DFT results

crystal; symmetry; method; Re(ε) at 633 nm; ε2 at 633 nm
BaPdAuBi2; P21/m; r2SCAN+rVV10; 2.3; 13
Ca2Ag3Au4; Fmmm; r2SCAN; -13; 12